Crystal  Space group  Method  Result
SiCo3Ge2  P6/mmm  r2SCAN  volume of the unit cell 78.60 Å³; number of formula units Z 1
RbK2CoF6  R-3m  r2SCAN+U  volume of the unit cell (hexagonal axes, Z = 3) 561.9 Å³
FeNi2  I41/amd  r2SCAN  volume of the unit cell (Z = 8) 263.5 Å³; volume per atom 10.98 Å³
Pt2GeSi  P4mm  PBEsol  unit cell volume (4 atoms) 60.28 Å³
Ru5Ni2Si4  P3m1  PBEsol  unit-cell volume 142.0 Å³; number of atoms in the cell 11
Sn2Pt3SSe9  Cm  rev-vdW-DF2  cell volume V 675.4 Å³; number of atoms in the cell 30
magnesium fluoride  P63/mmc  PBEsol  volume of the conventional unit cell 78.53 Å³; number of atoms in the cell 6
Sc2In  P63/mmc  vdW-DF-cx  unit cell volume (Z = 2) 135.4 Å³
Ca2PdO4  Cmmm  r2SCAN  unit cell volume 201.4 Å³; number of atoms in the cell 14
YNiSb2  P4/nmm  r2SCAN  unit cell volume (Z = 2) 178.1 Å³
Ca2CdZnSe4  Fmm2  SevenNet-0 (machine-learned potential)  conventional cell volume 992.5 Å³; number of atoms in the cell 32; volume per atom 31.01 Å³
zincblende magnesium selenide  F-43m  r2SCAN+D3(BJ)-ATM  conventional cell volume 207.6 Å³; number of formula units Z 4
Pd5Au2O8  P21/c  r2SCAN  cell volume 397.8 Å³; number of formula units Z 2
PtNiCu  P3m1  PBE  unit-cell volume (3 atoms) 39.37 Å³; volume per atom 13.12 Å³
Ca3MgO  Pm-3m  MACE-MPA-0 (machine-learned potential)  cell volume (5 atoms) 125.2 Å³
YAl3  R-3m  PET-OMAD-S (machine-learned potential)  unit cell volume (hexagonal axes) 226.2 Å³; number of atoms in the cell 12; volume per atom 18.85 Å³